[r2SCAN+rVV10] monoclinic In2Ge2O7(010) grown on tetragonal CuAlS2(101): work of separation = 1.12 J m⁻², minimum distance across the interface d_min = 1.76 angstrom, interface dipole Δ = -0.57 eV
[r2SCAN+rVV10] SiSe (space group Fm-3m, No. 225): bulk elastic modulus = 68 GPa
[r2SCAN] half-Heusler MgCuSn: free-carrier plasma frequency = 7.17 eV, root-mean-square Fermi velocity = 10.8 ×10⁵ m/s, ρλ = 10.7 ×10⁻¹⁶ Ω m²
[a dielectric-dependent hybrid with spin–orbit coupling] SrZrO3/KNbO3 heterostructure grown on KNbO3(001): valence-band edge of SrZrO3 above that of KNbO3 = -0.453 eV, computed band gap of SrZrO3 = 5.905 eV, computed band gap of KNbO3 = 2.889 eV
[r2SCAN] Rh4ZnIn3 (space group P4/mmm): R at λ = 450 nm = 49 %, R at λ = 550 nm = 52 %, R at λ = 633 nm = 53 %, R at λ = 650 nm = 53 %
[r2SCAN] Zr3CuSi3As3 (space group P4/nmm, No. 129): calculated density = 6.19 g/cm^3, formation energy ΔE_cp relative to the most competing phases = 40 meV atom⁻¹, energy of cohesion = 5.13 eV atom⁻¹, density of states at the Fermi level = 0.19 per eV per atom
[r2SCAN] TiTa3Ru4 (space group Pmmm, No. 47): computed fundamental gap including spin–orbit effects = 0.00 eV
[r2SCAN] Pt3Cu (space group P63/mmc): average DOS within approximately ±0.2 eV of the Fermi level = 0.879 states/eV per atom
[r2SCAN] LiTiCu4 (space group F-43m): calculated density = 6.560 g/cm^3, avg. NN distance r_NN = 2.534 angstrom, lattice parameter a = 6.789 angstrom, average distance from the Ti site to its 16 nearest neighbors = 2.846 angstrom
[r2SCAN] VMoRh2 (space group Cmmm, No. 65): PDOS(E_F) of vanadium 3d orbitals per eV per atom of V = 1.20, PDOS(E_F) of molybdenum 4d orbitals per eV per atom of Mo = 0.85, PDOS(E_F) of rhodium 4d orbitals per eV per atom of Rh = 0.40
[r2SCAN+rVV10] C12H8N2O6U (space group Cc, No. 9): hull distance = 213 meV atom⁻¹, energy of cohesion = 5.60 eV atom⁻¹, calculated density = 2.80 g/cm^3, E_form (SOC) = -0.646 eV atom⁻¹
[r2SCAN] CaNi2Si(0001) (space group P63/mmc, No. 194), treated as non-magnetic: surface energy = 1.20 J m⁻²
[HSE06 with spin–orbit coupling] Al2CO (space group R-3m, No. 166), holes: (PF/τ)_max (300 K) = 13 ×10¹⁰ W/(m K² s), (PF/τ)_max (600 K) = 26 ×10¹⁰ W/(m K² s), (PF/τ)_max (900 K) = 39 ×10¹⁰ W/(m K² s)
[PBEsol] Fe2Al (space group P-3m1, No. 164): phonon contribution to the resistivity at room temperature along the best-conducting axis = 7.30 μΩ-cm, mean spin polarization of the phonon-limited electrical conductivity = 66 %, unsigned mean current spin polarisation with phonon scattering alone = 66 %, phonon-limited current spin polarization P, maximized over direction = 71 %
[r2SCAN] Ni2PtZn (space group I-4m2, No. 119): density of states at the Fermi level = 0.67 per eV per atom
[r2SCAN] Ta2B/6H-SiC(000-1) interface: interfacial energy per unit area (γ_int) = 2.53 J m⁻²